First-principles data

At the GFN1-xTB (tight binding) level, monoclinic Al2Ga3P4Sb (Cm, no. 8) shows a volume of the unit cell of 462.0 Å³ and a number of atoms in the cell of 20.

According to DFT-PBEsol, tetragonal NiSb2Tb (P4/nmm, no. 129) has a unit cell volume (8 atoms) of 170.3 Å³.

At the DFT-r2SCAN level, tetragonal AsBNbO (P4/nmm, no. 129) shows a unit cell volume of 103.5 Å³ and a number of atoms in the cell of 8.

At the DFT-HSE06 level, cubic AlCo4Nb (F-43m, no. 216) shows a cell volume V of 281.0 Å³ and a number of formula units Z of 4.